TiC (space group P6₃mc) by GFN1-xTB (tight binding) -> conventional cell volume (Z = 6) 127.2 Å³
Na₄ClF₃ (space group Pm-3m) by GGA-PBE -> volume of the unit cell 128.6 Å³, number of formula units Z 1
MnMg₄S₅ (space group P3m1) by GGA-PBE -> unit cell volume (Z = 2) 457.8 Å³, volume per atom 22.89 Å³
HgCd₅S₄Te₂ (space group R3) by Stillinger-Weber (force field) -> unit-cell volume (hexagonal axes) 994.4 Å³, number of formula units Z 3
Au2CuAl (space group Pmm2) by GGA-PBEsol -> volume of the conventional unit cell (Z = 1) 59.88 Å³, volume per atom 14.97 Å³
KNaCoO₃ (space group P2₁) by HSE -> unit cell volume (12 atoms) 194.2 Å³
h-MgO (space group P63/mmc) by GGA-PBE -> conventional cell volume (4 atoms) 45.32 Å³, volume per atom 11.33 Å³
GaAl₂P₂Sb (space group I-4m2) by PET-MAD-S 1.6+D3(BJ) (machine-learned potential) -> unit cell volume 273.5 Å³, number of formula units Z 2, volume per atom 22.79 Å³
YCrF₆ (space group R-3) by PET-OMat-S (machine-learned potential) -> unit cell volume (hexagonal axes, 24 atoms) 420.9 Å³
quaternary Heusler MnFeCoGa (space group F-43m) by r²SCAN -> unit cell volume 194.1 Å³, number of formula units Z 4
Cd₂Zn₅STe₆ (space group R3m) by SevenNet-0+D3(BJ) (machine-learned potential) -> volume of the conventional unit cell (hexagonal axes) 1203 Å³, number of formula units Z 3
Ba₂CdO₃ (space group Immm) by SevenNet-0 (machine-learned potential) -> unit-cell volume (Z = 2) 228.0 Å³, volume per atom 19.00 Å³
CsAlO2 (space group Immm) by r²SCAN -> unit cell volume 328.3 Å³, number of atoms in the cell 16, volume per atom 20.52 Å³
CaMgPt₂Al (space group I-4m2) by PET-OMAD-S (machine-learned potential) -> unit cell volume 192.3 Å³, number of formula units Z 2
SnPb₆SeTe₆ (space group R3m) by PET-OMAD-S (machine-learned potential) -> unit-cell volume (hexagonal axes) 1359 Å³, number of formula units Z 3, volume per atom 32.35 Å³
Bi₂Ga₄O₈(O₂) (space group Pnma) by r2SCAN+rVV10 -> conventional cell volume (Z = 4) 800.0 Å³, volume per atom 12.50 Å³
diaspore (HAlO₂) (space group Pnma) by GGA-PBE -> cell volume 121.4 Å³, number of formula units Z 4
CsNbCl₆ (space group C2/c) by HSEsol -> unit cell volume (32 atoms) 938.6 Å³
Hf₂Pd (space group I4/mmm) by r²SCAN -> unit cell volume (Z = 2) 115.6 Å³
Sc₂AsTe (space group P6₃/mmc) by GGA-PBEsol -> cell volume 176.0 Å³, number of formula units Z 2, volume per atom 22.00 Å³
KAg2BaTe4 (space group I4mm) by r2SCAN+rVV10 -> unit cell volume 490.9 Å³, number of formula units Z 2
NbN2 (space group C2/m) by r²SCAN -> unit cell volume (Z = 8) 279.6 Å³
ordered Sn₀.₅Ge₀.₅O₂ (space group P2/c) by rigid-ion Morse (force field) -> cell volume V 126.3 Å³, number of atoms in the cell 12
Sr₆N₂BiP (space group Fm-3m) by GGA-PBE -> unit cell volume 1107 Å³, number of formula units Z 4
MgScAu₂ (space group Fm-3m) by GGA-PBEsol -> unit cell volume 288.0 Å³, number of formula units Z 4
Tl₃AsS₄ fangite by LDA -> volume of the unit cell (32 atoms) 799.4 Å³
rutile SnO₂ (space group P4₂/mnm) by HSE -> unit cell volume (Z = 2) 71.94 Å³
6H-SiC (space group P6₃mc) by PET-OMAD-S (machine-learned potential) -> cell volume V 124.2 Å³, number of formula units Z 6, volume per atom 10.35 Å³
Li₂BaSn₂N₄ (space group C2/m) by r²SCAN -> volume of the conventional unit cell (Z = 2) 243.9 Å³
RbKAuSb (space group Ama2) by GGA-PBEsol -> conventional cell volume (16 atoms) 554.6 Å³
VPt₇Si₅Ge₃ (space group Pm) by PET-OMat-S (machine-learned potential) -> unit-cell volume (Z = 1) 251.9 Å³, volume per atom 15.75 Å³
La₂GaTe (space group Cmcm) by HSE -> unit-cell volume (16 atoms) 501.4 Å³, volume per atom 31.34 Å³